Computed values

TaRhGe (Pnma) by r2SCAN with spin-orbit coupling → E_inv (r2SCAN, negative for inverted bands) -1.86 eV